First-principles data

Ti2InN (P63/mmc)
functional: r2SCAN
N 2p PDOS per atom integrated over occupied states: 4.1
mean energy of the filled nitrogen 2p states measured from the Fermi level: -5.67 eV

Fe2Rb4S5 (P-1, triclinic)
functional: r²SCAN+rVV10
stiffness coefficient c11: 22.9 GPa
stiffness coefficient c12: 19.7 GPa
stiffness coefficient c13: 12.7 GPa
stiffness coefficient c22: 41.0 GPa
stiffness coefficient c23: 20.4 GPa
stiffness coefficient c33: 37.1 GPa

SnGeTe3(10-13) (P-31m, trigonal)
functional: r²SCAN+rVV10
vacuum work function: 5.0 eV

C7H12Cl3NO4 (P-1, triclinic)
functional: r²SCAN+rVV10
energy above the ground-state hull: 210 meV per atom
cohesive energy per atom: 4.29 eV atom⁻¹
volumetric mass density: 1.67 g/cc

NbTaBaO6 (R3, rhombohedral)
functional: r²SCANh, of the electrons alone, at long wavelengths
optical birefringence: 0.213
refraction index: 1.851

Ni6V (R-3m, rhombohedral)
functional: r2SCAN
absorption cross section per unit volume of a small sphere in water from 400 to 700 nm: 12 μm²/μm³
absorption cross section per unit volume of a small sphere in water from 700 to 1350 nm: 2.5 μm²/μm³

LaTlP2S6 (P21/c, monoclinic)
functional: r²SCAN+rVV10
mean atoms-in-molecules (AIM) basin volume for Tl: 29.7 Å^3
mean atoms-in-molecules (AIM) basin volume for La: 20.9 Å^3
mean atoms-in-molecules (AIM) basin volume for P: 10.6 Å^3
mean atoms-in-molecules (AIM) basin volume for S: 28.1 Å^3

Cu3InTiTe4 (P21/m), Ti vacancy, in the growth that favours it most
functional: r²SCAN+rVV10 with HSE06 band edges
remark: further charges may be stable; By its imaginary polar vibration the perfect crystal would distort at 0 K, and these numbers are for the undistorted form
formation energy (charge -4, Fermi level at VBM): 3.69 eV

Rb3Cd2Cl2F5 (I4/mmm)
functional: r2SCAN
nearest-neighbour Cd–F distance: 2.19 Å
nearest-neighbour Cd–Cl distance: 2.56 Å
nearest-neighbour Rb–F distance: 3.03 Å

ordered Ga0.5Al0.5N (P3m1, trigonal), N-on-Al antisite
functional: r²SCAN with HSE06 band edges
charge-state transition level (-1/-2) referenced to the VBM: 3.17 eV
charge-state transition level (-1/-2) under the CBM: 1.05 eV

Ca2SbBr (P4/mmm, tetragonal)
functional: SOGGA
elastic stiffness c44: 15.52 GPa
VRH Poisson's ratio: 0.249
longitudinal sound velocity vl (polycrystalline): 4.061 km s⁻¹
polycrystalline transverse sound velocity: 2.349 km s⁻¹
ΘD (elastic): 251.4 K

Rb2MoBrCl6 (P1)
functional: HSE06
computed Eg: 1.1 eV

CoCuO3 (R-3, rhombohedral), at 300 K
functional: r²SCAN+U
median phonon MFP for thermal transport: 120 nm
median group velocity vg of the heat carriers: 4.1 km s⁻¹
median phonon scattering time for heat-carrying modes: 24 ps

InS(010)/orthorhombic BaTiO3(010) heterojunction
functional: r²SCAN+rVV10 with HSE06 band edges
valence band lineup (InS measured from BaTiO3): 2.41 eV
conduction band lineup (InS measured from BaTiO3): 0.780 eV

BaSO4 (I-4)
functional: r2SCAN
magnetization M: 0.0 μB per atom

Sr3Au2In9 (Immm)
functional: r2SCAN
4d-projected local density of states at the Fermi level per eV per strontium atom: 0.36
5d-projected local density of states at the Fermi level per eV per gold atom: 0.075
5s-projected local density of states at the Fermi level per eV per indium atom: 0.066
5p-projected local density of states at the Fermi level per eV per indium atom: 0.24